First-principles data

Compound & Space group & Method & Result \\
\hline
trigonal CdMg2O3 & P-3m1 & DFT (r2SCAN) & average on-site harmonic force constant for magnesium 160 N/m; average on-site harmonic force constant for cadmium 165 N/m; average on-site harmonic force constant for oxygen 161 N/m \\
orthorhombic calcium tin oxide & Cmcm & DFT (r2SCAN) & average on-site harmonic force constant for calcium 135 N/m; average on-site harmonic force constant for tin 413 N/m; average on-site harmonic force constant for oxygen 190 N/m \\
monoclinic CrMoO6Sr2 & C2/m & r²SCAN+U & average on-site harmonic force constant for strontium 98 N/m; average on-site harmonic force constant for chromium 349 N/m; average on-site harmonic force constant for molybdenum 527 N/m; average on-site harmonic force constant for oxygen 196 N/m \\
monoclinic zinc fluoroborate & C2/c & r²SCAN+rVV10 & average on-site harmonic force constant for zinc 175 N/m; average on-site harmonic force constant for boron 590 N/m; average on-site harmonic force constant for fluorine 235 N/m \\
tetragonal Cu2FeSe4Si & I-42m & DFT (r2SCAN) & average on-site harmonic force constant for copper 70 N/m; average on-site harmonic force constant for iron 107 N/m; average on-site harmonic force constant for silicon 215 N/m; average on-site harmonic force constant for selenium 148 N/m \\
orthorhombic BeTe2Zn & Pmc2_1 & r²SCAN+rVV10 & average on-site harmonic force constant for zinc 96 N/m; average on-site harmonic force constant for beryllium 97 N/m; average on-site harmonic force constant for tellurium 135 N/m \\
monoclinic CrLiO8W2 & C2/c & r²SCAN+U & average on-site harmonic force constant for lithium 36 N/m; average on-site harmonic force constant for chromium 333 N/m; average on-site harmonic force constant for tungsten 744 N/m; average on-site harmonic force constant for oxygen 271 N/m \\
B2 PdCu & Pm-3m & DFT (r2SCAN) & average on-site harmonic force constant for palladium 137 N/m; average on-site harmonic force constant for copper 118 N/m \\
rhombohedral AsBa6P3 & R3 & r²SCAN+rVV10 & average on-site harmonic force constant for barium 60 N/m; average on-site harmonic force constant for arsenic 61 N/m; average on-site harmonic force constant for phosphorus 64 N/m \\
trigonal Mg3O14P2Pb3Te & P321 & DFT (r2SCAN) & average on-site harmonic force constant for lead 98 N/m; average on-site harmonic force constant for magnesium 206 N/m; average on-site harmonic force constant for phosphorus 978 N/m; average on-site harmonic force constant for tellurium 784 N/m; average on-site harmonic force constant for oxygen 283 N/m \\
trigonal O6RuSbSr & P312 & DFT (r2SCAN) & average on-site harmonic force constant for strontium 94 N/m; average on-site harmonic force constant for ruthenium 599 N/m; average on-site harmonic force constant for antimony 548 N/m; average on-site harmonic force constant for oxygen 221 N/m \\
In7GaP8 & F-43m & r²SCAN+rVV10 & average on-site harmonic force constant for indium 149 N/m; average on-site harmonic force constant for gallium 134 N/m; average on-site harmonic force constant for phosphorus 172 N/m \\
monoclinic O6Pt2Sn & C2/m & r²SCAN+rVV10 & average on-site harmonic force constant for platinum 692 N/m; average on-site harmonic force constant for tin 388 N/m; average on-site harmonic force constant for oxygen 260 N/m \\
In(IO3)3 & P63 & DFT (r2SCAN) & average on-site harmonic force constant for indium 269 N/m; average on-site harmonic force constant for iodine 606 N/m; average on-site harmonic force constant for oxygen 223 N/m \\
monoclinic NiO4Te & P2_1/c & r²SCAN+U & average on-site harmonic force constant for nickel 199 N/m; average on-site harmonic force constant for tellurium 691 N/m; average on-site harmonic force constant for oxygen 246 N/m \\
MoSi2-type Zr2Pd & I4/mmm & DFT (r2SCAN) & average on-site harmonic force constant for zirconium 144 N/m; average on-site harmonic force constant for palladium 49 N/m \\